Simulation summary

formula  symmetry  method  remark  result
Hf2ZrTiN  #123  r2SCAN meta-GGA  -  energy above the ground-state hull 95 meV/atom; atomization energy per atom 6.35 eV per atom; DOS at the Fermi level 0.59 per eV per atom; bare Sommerfeld coefficient 6.90 mJ/(mol K²); theoretical density 9.51 g/cc; formation energy per atom including spin-orbit coupling -0.780 eV per atom
BaScTe3  #62  r2SCAN+rVV10  -  energy above the ground-state hull 81 meV/atom; atomization energy per atom 4.30 eV per atom; DOS at the Fermi level 0.46 per eV per atom; bare Sommerfeld coefficient 5.45 mJ/(mol K²); theoretical density 5.67 g/cc; formation energy per atom including spin-orbit coupling -1.523 eV per atom
Ti2RuIr  #225  PBEsol+DMFT  -  linear specific heat coefficient γ 12.468 mJ/(mol K²)
amorphous Sb14Se64Te13S9  -  r2SCAN+rVV10  a learned potential made the glass  vibrational entropy S_vib at 300 K 5.41 k_B per atom; zero-point energy per atom 23.4 meV/atom
Ni2In3 with Zn on 4 of 8 Ni sites and Bi on 5 of 12 In sites  -  r2SCAN meta-GGA  it fails the test of stability  reaction volume change ΔV/V0 (elements → compound) -6.06 %; formation energy (E_form) -0.0138 eV/atom; energy relative to the lowest-energy decomposition products 0.12 eV/atom
Cr3B2  #127  r2SCAN meta-GGA  -  lattice vibrational entropy at 50 K 1.0 J/(mol K); lattice vibrational entropy at 100 K 10.0 J/(mol K); lattice vibrational entropy at 200 K 42.5 J/(mol K); lattice vibrational entropy at 298 K 74.5 J/(mol K); lattice vibrational entropy at 600 K 147.5 J/(mol K); lattice vibrational entropy at 1000 K 207.5 J/(mol K)
Mg2RhAu  #123  r2SCAN meta-GGA  -  energy above the ground-state hull 0.0 meV/atom; atomization energy per atom 3.66 eV per atom; DOS at the Fermi level 0.23 per eV per atom; bare Sommerfeld coefficient 2.16 mJ/(mol K²); theoretical density 9.13 g/cc; formation energy per atom including spin-orbit coupling -0.595 eV per atom
ZrPS  #71  r2SCAN meta-GGA  -  energy above the ground-state hull 0.0 meV/atom; atomization energy per atom 5.48 eV per atom; DOS at the Fermi level 0.17 per eV per atom; bare Sommerfeld coefficient 1.20 mJ/(mol K²); theoretical density 4.70 g/cc